Calculated properties

We ran DFT (r2SCAN) on Sn5RhCa (No. 123) and found that its EFG V_zz (Ca) is 1.07 ×10²¹ V/m², its EFG asymmetry (Ca) is 0.00, its Ca quadrupolar coupling magnitude is 1.06 MHz, its highest nuclear quadrupole resonance frequency of calcium is 0.226 MHz, its EFG V_zz (Rh) is 2.31 ×10²¹ V/m² and its EFG asymmetry (Rh) is 0.00.

When ZnF6 (No. 2) is calculated with r2SCAN+rVV10, the EFG V_zz (Zn) is 11.9 ×10²¹ V/m², the EFG asymmetry (Zn) is 0.28, the Zn quadrupolar coupling magnitude is 35.2 MHz and the highest nuclear quadrupole resonance frequency of zinc is 10.4 MHz.

When C6H2K2N2O4 (No. 62) is calculated with r2SCAN+rVV10, the EFG V_zz (K) is 1.14 ×10²¹ V/m², the EFG asymmetry (K) is 0.73, the K quadrupolar coupling magnitude is 1.67 MHz, the highest nuclear quadrupole resonance frequency of potassium is 0.906 MHz, the EFG V_zz (N) is -9.57 ×10²¹ V/m² and the EFG asymmetry (N) is 0.34.

When CaV2O10P2 (No. 43) is calculated with r2SCAN+U, the EFG V_zz (Ca) is 3.23 ×10²¹ V/m², the EFG asymmetry (Ca) is 0.44, the Ca quadrupolar coupling magnitude is 3.19 MHz, the highest nuclear quadrupole resonance frequency of calcium is 0.669 MHz, the EFG V_zz (V) is -1.84 ×10²¹ V/m² and the EFG asymmetry (V) is 0.95.